1. lanthanum iron nitride (LaFeN<sub>2</sub>) [I-42d, no. 122]: r²SCAN ρ 6.46 g cm⁻³, cohesive energy per atom 5.31 eV/atom
2. calcium beryllium germanide (CaBeGe) [P4/nmm, no. 129]: r²SCAN ρ 3.62 g cm⁻³, E<sub>hull</sub> (compound itself excluded from the hull) 61 meV per atom, density of states at the Fermi level 0.10 per eV per atom
3. ScCr2Al4 [I4/mmm]: r²SCAN ρ 3.80 g cm⁻³, E<sub>hull</sub> (compound itself excluded from the hull) 65 meV per atom, cohesive energy per atom 3.92 eV/atom, density of states at the Fermi level 0.43 per eV per atom
4. Heusler ScPt<sub>2</sub>In: r²SCAN ρ 13.01 g cm⁻³, cohesive energy per atom 5.46 eV/atom, density of states at the Fermi level 0.43 per eV per atom
5. cesium potassium sulfide (Cs<sub>5</sub>KS<sub>2</sub>) [I4/mcm, no. 140]: GGA-PBE ρ 2.45 g cm⁻³, E<sub>hull</sub> (compound itself excluded from the hull) 53 meV per atom, cohesive energy per atom 2.05 eV/atom, density of states at the Fermi level 0.09 per eV per atom
6. PrRu2Si2 [I4/mmm]: GGA-PBE ρ 7.51 g cm⁻³, E<sub>hull</sub> (compound itself excluded from the hull) -149 meV per atom, density of states at the Fermi level 0.46 per eV per atom
7. ScTiFe2 [Fm-3m]: r²SCAN ρ 5.58 g cm⁻³, E<sub>hull</sub> (compound itself excluded from the hull) 169 meV per atom, cohesive energy per atom 4.52 eV/atom, density of states at the Fermi level 1.24 per eV per atom
8. lithium zirconium nitride (Li<sub>2</sub>ZrN<sub>2</sub>) [P-3m1, no. 164]: r²SCAN ρ 4.37 g cm⁻³, E<sub>hull</sub> (compound itself excluded from the hull) -114 meV per atom, cohesive energy per atom 5.00 eV/atom
9. CuGaSe2 [R-3m]: r²SCAN ρ 5.320 g cm⁻³, mean NN distance 2.333 Å, lattice parameter along the a axis 3.805 Å, c 21.75 Å, mean bond length between the Se site and its 4 nearest neighbours 2.507 Å; vs experimental value: CuGaSe2 (chalcopyrite, I-42d): density 5.56 g/cm³
10. Cs2IBr [P4/mmm]: r2SCAN+rVV10 ρ 4.61 g cm⁻³, E<sub>hull</sub> (compound itself excluded from the hull) 8 meV per atom, cohesive energy per atom 3.05 eV/atom
11. gallium zirconium tantalum oxide (GaZrTaO<sub>6</sub>) [P4<sub>2</sub>nm, no. 102]: PBE+D3 ρ 6.94 g cm⁻³
12. SrI2 [Pnma]: rev-vdW-DF2 ρ 4.49 g cm⁻³; vs experimental value: SrI2 (Pbca): density 4.55 g/cm³